Simulation summary

Ag1 Sn1 Y1 in P-62m was studied in r²SCAN, where its total spin moment equals 0.00 μB per formula unit.
Within r²SCAN, C49 hafnium disilicide in Cmcm is found to have a net moment per formula unit of 0.00 μB.